Q: What does PBEsol+DMFT give for Mg2Nb3O8 in C2/m?
A: The largest paramagnetic-state d-shell local moment at long times is 0.341 μB, the largest instantaneous d-shell moment m_inst is 1.442 μB and the quasi-particle mass in units of the bare band mass is 1.341.

Q: What does PBEsol+DMFT give for Zr5NbPt2 in P-4m2?
A: The largest paramagnetic-state d-shell local moment at long times is 0.150 μB, the largest instantaneous d-shell moment m_inst is 1.771 μB and the quasi-particle mass in units of the bare band mass is 1.028.

Q: What does PBEsol+DMFT give for Rh4NiCu5 in P3m1 (-1% biaxial strain in the (0001) plane)?
A: The largest paramagnetic-state d-shell local moment at long times is 0.320 μB, the largest instantaneous d-shell moment m_inst is 1.282 μB and the quasi-particle mass in units of the bare band mass is 1.448.

Q: What does PBEsol+DMFT give for the (001) surface of Pt6Ni2Al in C2/m (7.7 Å thick film)?
A: The largest paramagnetic-state d-shell local moment at long times is 0.336 μB, the largest instantaneous d-shell moment m_inst is 1.062 μB and the quasi-particle mass in units of the bare band mass is 1.416.

Q: What does PBEsol+DMFT give for Fe4Cd3Ge in P4/mmm?
A: The largest paramagnetic-state d-shell local moment at long times is 2.325 μB and the largest instantaneous d-shell moment m_inst is 2.551 μB.

Task: estimate the PBEsol+DMFT result for Cu substituting for Al (next to 6 Al and 8 Ru) in Ru2Al3 in I4/mmm (1 in 15).
Answer: largest paramagnetic-state d-shell local moment at long times 0.014 μB and largest instantaneous d-shell moment m_inst 1.382 μB